DFT results

[PBE+rVV10L] Nb3Ta2 [R-3m, no. 166]: volume per atom = 18.0 Å³ per atom